First-principles data

BiCdCl [Cm] by r²SCAN+rVV10 -> hole DOS mass mdh 2.1 m0, valence-band effective DOS at 300 K 7.6e+19 cm⁻³, VB1–VB2 splitting 0.41 eV
KVH2Cl8 [P-1] by r²SCAN+rVV10 -> hole DOS mass mdh 5.1 m0, valence-band effective DOS at 300 K 2.9e+20 cm⁻³, VB1–VB2 splitting 0.06 eV
CuMg2Cl6 [C2/m] by r²SCAN+rVV10 -> hole DOS mass mdh 2.5 m0, valence-band effective DOS at 300 K 9.9e+19 cm⁻³, valence-band separation Ev1 − Ev2 within the VBM spin channel 0.40 eV
ZnSbO2Cl [P21/m] by r²SCAN+rVV10 -> hole DOS mass mdh 1.5 m0, valence-band effective DOS at 300 K 4.4e+19 cm⁻³, VB1–VB2 splitting 0.64 eV
CdCo2Br6 [C2/m] by r²SCAN+U+rVV10 -> hole DOS mass mdh 5.0 m0, valence-band effective DOS at 300 K 2.8e+20 cm⁻³, valence-band separation Ev1 − Ev2 within the VBM spin channel 0.02 eV
Ni(IO3)2·2H2O [Pbca] by r²SCAN+rVV10 -> hole DOS mass mdh 9.0 m0, valence-band effective DOS at 300 K 6.8e+20 cm⁻³, valence-band separation Ev1 − Ev2 within the VBM spin channel 0.00 eV
AuSnPSe3 [P-1] by r²SCAN+rVV10 -> hole DOS mass mdh 1.1 m0, valence-band effective DOS at 300 K 3.1e+19 cm⁻³, VB1–VB2 splitting 0.21 eV
CuB2C8N8 [C2/m] by r²SCAN+rVV10 -> hole DOS mass mdh 16 m0, valence-band effective DOS at 300 K 1.7e+21 cm⁻³, valence-band separation Ev1 − Ev2 within the VBM spin channel 1.23 eV, energy separation between the spin-up and spin-down valence-band maxima 0.69 eV
MgH2Cl2 [C2/m] by r²SCAN+rVV10 -> hole DOS mass mdh 13 m0, valence-band effective DOS at 300 K 1.2e+21 cm⁻³, VB1–VB2 splitting 0.00 eV
Pt(IO3)4 [P-1] by r²SCAN+rVV10 -> hole DOS mass mdh 9.6 m0, valence-band effective DOS at 300 K 7.4e+20 cm⁻³, VB1–VB2 splitting 0.03 eV
VF4 [P2_1/c] by r²SCAN+U+rVV10 -> hole DOS mass mdh 22 m0, valence-band effective DOS at 300 K 2.7e+21 cm⁻³, valence-band separation Ev1 − Ev2 within the VBM spin channel 2.17 eV
Tl3Ni2F7 [Cmmm] by r²SCAN+U+rVV10 -> hole DOS mass mdh 1.7 m0, valence-band effective DOS at 300 K 5.4e+19 cm⁻³, valence-band separation Ev1 − Ev2 within the VBM spin channel 0.18 eV
Gd2Sc2BI5 [C2/m] by r²SCAN+rVV10 -> hole DOS mass mdh 1.8 m0, valence-band effective DOS at 300 K 6.1e+19 cm⁻³, valence-band separation Ev1 − Ev2 within the VBM spin channel 0.02 eV